bixbyite yttrium sesquioxide, V_Y migration, -3 charge state | RPA+ on r2SCAN's orbitals (remark: not checked against measurements) | barrier height for a single migration step of 3.53 Å (second-shortest distance): 2.97 eV
Co2Fe3O24P6Sn (#1) | r2SCAN+U | DOS(E_F) (with SOC): 0.23 per eV per atom
a-Y0.6Zn0.4O1.3–InAs interface | dielectric-dependent PBE0 (remark: a learned potential made the glass; this method failed its lab check) | calculated band gap of the dielectric: 4.768 eV
NaTlCrO4 (P21/m) | r2SCAN | E above hull: 28 meV per atom | atomisation energy per atom: 4.35 eV per atom | crystallographic density D_x: 4.82 g/cm³ | formation energy per atom including spin-orbit coupling: -1.748 eV per atom
In2O6W (#136) | r2SCAN | E_form: -2.04 eV per atom
Hf2Se6Sn (#12) | r2SCAN+rVV10 | average volume per atom: 26.3 Å³/atom
YInO3 (P63cm) | r2SCAN | EFG V_zz (In): -12.9 ×10²¹ V/m² | asymmetry parameter η of the In EFG tensor: 0.04 | absolute value of eQV_zz/h at the indium nucleus: 241 MHz | highest In NQR frequency: 40.2 MHz
C10H6CuN6O8 (#2) | r2SCAN+rVV10 | minimum C–H interatomic distance: 1.07 Å | minimum O–N interatomic distance: 1.22 Å | minimum C–O interatomic distance: 1.25 Å | minimum N–N interatomic distance: 1.29 Å | minimum C–N interatomic distance: 1.32 Å | minimum C–C interatomic distance: 1.38 Å